Computed values

crystal & space group & method & result \\
\hline
BePd2 & I4/mmm & PET-OMAD-S (machine-learned potential) & cell volume V 72.83 Å³; number of atoms in the cell 6 \\
ordered Mg0.5Zn0.5Se & R-3m & DFT-LDA & conventional cell volume (hexagonal axes, 12 atoms) 223.9 Å³ \\
rocksalt silver chloride & - & DFT (PBEsol) & volume of the unit cell (8 atoms) 161.7 Å³ \\
YbScAs & P-62m & r2SCAN meta-GGA & unit cell volume (9 atoms) 200.2 Å³ \\
CaCuGeO4·H2O & P21/c & r2SCAN meta-GGA & conventional cell volume (Z = 4) 444.0 Å³ \\
PZT 50/50 & I4mm & DFT (PBE) & conventional cell volume 277.8 Å³; number of atoms in the cell 20; volume per atom 13.89 Å³ \\
LiLaRu2O6 & Imm2 & MACE-MPA-0 (machine-learned potential) & unit cell volume (Z = 2) 233.1 Å³ \\
Zr4Ta2Al3C3 & C2/c & r2SCAN meta-GGA & volume of the conventional unit cell (48 atoms) 773.8 Å³ \\
TaOI2 & Pmma & r2SCAN+rVV10 & cell volume V 859.5 Å³; number of formula units Z 8 \\
AgTeS2 & Pmn2_1 & r2SCAN meta-GGA & unit cell volume 199.4 Å³; number of atoms in the cell 8 \\
In6BAs7 & R3m & r2SCAN+D3(BJ)-ATM & unit-cell volume (hexagonal axes) 1101 Å³; number of formula units Z 3 \\
SrSiP2 & I-42d & r2SCAN meta-GGA & volume of the unit cell (Z = 4) 368.0 Å³; volume per atom 23.00 Å³ \\
silica & I-43m & r2SCAN meta-GGA & unit-cell volume 676.1 Å³; number of atoms in the cell 36 \\
IrCo5 & Cmmm & MACE-MPA-0 (machine-learned potential) & unit cell volume 139.9 Å³; number of formula units Z 2 \\
RbKZrCl6 & I-4 & r2SCAN50 & unit-cell volume 519.2 Å³; number of formula units Z 2 \\
Ba2NF & R-3m & r2SCAN meta-GGA & cell volume V (hexagonal axes, Z = 3) 275.3 Å³ \\